NaBi₂InO₆ (#143) / r2SCAN, under hydrostatic pressure / bulk modulus under hydrostatic pressure 102 GPa